First-principles data

At the r²SCAN+rVV10 with HSE06 band edges level, a Mg_Tb center in Rb2TbScTe4 (P2/m, No. 10) (remark: further charges may be stable) shows a N_unpaired (excluding 4f, q = 0) of 1 and a N_unpaired (excluding 4f, q = -1) of 0.00. According to r²SCAN with HSE06 band edges, a Mg_Tm center in RbTmO2 (R-3m, No. 166) has a N_unpaired (excluding 4f, q = +1) of 0.00, a N_unpaired (excluding 4f, q = 0) of 1 and a N_unpaired (excluding 4f, q = -1) of 0.00. According to r²SCAN with HSE06 band edges, Nd on Y's site in Y2OS2 (P21/c) (site 4e at 0.36 0.55 0.25) has a N_unpaired (excluding 4f, q = +1) of 1 and a N_unpaired (excluding 4f, q = 0) of 0.00. According to r²SCAN with HSE06 band edges, an Er_Ca center in triclinic CaSi2O5 (Wyckoff position 2i (0.32, 0.96, 0.32)) has a N_unpaired (excluding 4f, q = +1) of 0.00, a N_unpaired (excluding 4f, q = 0) of 1, a N_unpaired (excluding 4f, q = -1) of 0.00, a N_unpaired (excluding 4f, q = -2) of 1 and a N_unpaired (excluding 4f, q = -3) of 0.00. At the r²SCAN with HSE06 band edges level, Zr on Sm's site in Sr2SmSbO6 (P21/c) shows a N_unpaired (excluding 4f, q = +1) of 0.00, a N_unpaired (excluding 4f, q = 0) of 1 and a N_unpaired (excluding 4f, q = -1) of 0.00. At the r²SCAN+rVV10 with HSE06 band edges level, a Tb dopant on an Ag site in Ag1 Hf1 K1 Se1 Te2 (P21/m) (remark: further charges may be stable) shows a N_unpaired (excluding 4f, q = +2) of 0.00 and a N_unpaired (excluding 4f, q = +1) of 1. At the r²SCAN with HSE06 band edges level, a Tb_Ca center in KCa4(BO3)3 (Ama2, No. 40) (site at 0 0 0.47, multiplicity 4, Wyckoff letter a) shows a N_unpaired (excluding 4f, q = +1) of 0.00, a N_unpaired (excluding 4f, q = 0) of 1 and a N_unpaired (excluding 4f, q = -1) of 0.00. At the r²SCAN with HSE06 band edges level, a Pm_Zr center in Fr2ZrW3O12 (C2, No. 5) shows a N_unpaired (excluding 4f, q = +2) of 1, a N_unpaired (excluding 4f, q = +1) of 0.00 and a N_unpaired (excluding 4f, q = -1) of 0.00.